Calculated properties

Compound	Space group	Method	Unit cell volume (Z = 1) [Å³]
intermetallic BaSr4Ca	P4/mmm, No. 123	PBEsol	303.3